Simulation summary

[DFT-LDA] N2Sr2Zn (I4/mmm): unit-cell volume = 179.2 Å³, number of atoms in the cell = 10